Calculated properties

* rhombohedral SnZrS2 (No. 166): DFT-r2SCAN electronic density of states at the Fermi level N(E_F) 0.50 per eV per atom
* tetragonal Rh5MnV4 (No. 123): DFT-r2SCAN electronic density of states at the Fermi level N(E_F) 0.81 per eV per atom
* hexagonal Bi2WY6 (No. 189): r²SCAN+rVV10 electronic density of states at the Fermi level N(E_F) 0.49 per eV per atom
* monoclinic Zr5S8 (No. 12): DFT-r2SCAN electronic density of states at the Fermi level N(E_F) 0.35 per eV per atom
* Ba3Cu2In9 (Immm): DFT-r2SCAN electronic density of states at the Fermi level N(E_F) 0.39 per eV per atom
* tetragonal AlPd5Nb (No. 123): DFT-r2SCAN electronic density of states at the Fermi level N(E_F) 0.25 per eV per atom
* tetragonal Al4Ni15Mg (No. 123): DFT-r2SCAN electronic density of states at the Fermi level N(E_F) 0.51 per eV per atom
* tetragonal La4SiAs2 (No. 122): r²SCAN+rVV10 electronic density of states at the Fermi level N(E_F) 1.03 per eV per atom